Computed values

Compound; Space group; Functional; Result
NaCeIn₂Cl₆; No. 12; r2SCAN+U; "unit cell volume 610.4 Å³; number of atoms in the cell 20; volume per atom 30.52 Å³"
CoNiAgAl3; I4/mmm; HSE; unit cell volume (Z = 4) 314.9 Å³
La₃FePbO₈; No. 63; PBE+U; "unit cell volume 818.0 Å³; number of formula units Z 4"
TbPt2Al; Pnma; GGA-PBE; "volume of the conventional unit cell 297.4 Å³; number of atoms in the cell 16"
Zr₃Zn; No. 139; HSE; "cell volume (8 atoms) 165.6 Å³; volume per atom 20.70 Å³"
CdCN₂; No. 166; r2SCAN+rVV10; "unit cell volume (hexagonal axes) 156.4 Å³; number of formula units Z 3"
ZrPtGa; No. 194; DFT-LDA; volume of the conventional unit cell (Z = 2) 98.74 Å³
MoCu; No. 123; r²SCAN; "unit cell volume 27.13 Å³; number of atoms in the cell 2"